Simulation summary

With r²SCAN, we obtain for Sr2Zn7 (R-3m) a total spin moment of 0.00 μB/formula unit.
Calculations on tetragonal Cs2MgF4 (I4/mmm) with r²SCAN yield a total spin moment of 0.00 μB/formula unit.
Calculations on orthorhombic K2MnI3Cl3 (Fmm2) with LDA (remark: another spin order may be lower) yield a total spin moment of 3.08 μB/formula unit.
With r²SCAN, we obtain for CaYCu (I4mm) a total spin moment of 0.41 μB/formula unit.
Calculations on trigonal PrIrI (P-3m1) with r²SCAN+D4 (remark: 4f moments left out) yield a total spin moment of 0.00 μB/formula unit.
Calculations on orthorhombic MnPd2F6 (Aea2) with r²SCAN+U yield a total spin moment of 0.00 μB/formula unit.
Calculations on 1T-NiTe2 (P-3m1) with revPBE yield a total spin moment of 0.00 μB/formula unit.
With PBE, we obtain for C15 LuRh2 a total spin moment of 0.00 μB/formula unit.
Calculations on CsTlZnSiTe4 (Fdd2) with HSE06 yield a total spin moment of 0.00 μB/formula unit.